Simulation summary

With mTASK, we obtain for Na2NiCl5 [I4mm, No. 107] (remark: another spin order may be lower) a magnetic moment of 1.00 μB per formula unit.
Calculations on RbPuP2S7 [P21/c, No. 14] with r2SCAN yield a magnetic moment of 5.00 μB per formula unit.
Calculations on BaYb4Si5 [Cmcm, No. 63] with r2SCAN+rVV10 yield a magnetic moment of 0.00 μB per formula unit.
Calculations on MgCoO2 [P3m1, No. 156] with vdW-DF-cx (remark: not the ground state) yield a magnetic moment of 2.99 μB per formula unit.